Simulation summary

## In5Se in P4/mmm
r2SCAN results
formation energy: -0.10 eV per atom

## Yb2(C2O4)(HPO3)2·4H2O in P-1
r2SCAN results
formation energy: -1.71 eV per atom

## OsCo in Pmma
r2SCAN results
formation energy: 0.19 eV per atom

## C7H4O3S in P2_1/c
r²SCAN+rVV10 results
formation energy: -0.34 eV per atom

## Rh2GaNa3O6 in C2/m
r2SCAN results
formation energy: -1.59 eV per atom

## ZnCuLaP2 in P3m1
r2SCAN results
formation energy: -0.91 eV per atom

## SnAg2Cl4 in I4_1/amd
r²SCAN+rVV10 results
formation energy: -0.86 eV per atom

## alpha-CaB4O7
HSE06 results
formation energy: -2.72 eV per atom
measured: formation enthalpy -3360.3 kJ/mol (single crystal, 298 K)

## Pb2SrO2Cl2 in C2/m, 2D form, 1L
HSE06 results
remark: doubtful: it includes the strain energy of another functional's geometry
formation energy: -1.72 eV per atom

## LaCrTeO6 in P-31c
r2SCAN results
formation energy: -2.35 eV per atom

## SnGa4Ca5 in P4/mmm
r²SCAN+rVV10 results
formation energy: -0.52 eV per atom

## ZrTi3C3 in Cmcm
BLYP results
remark: doubtful: it includes the strain energy of another functional's geometry
formation energy: -0.87 eV per atom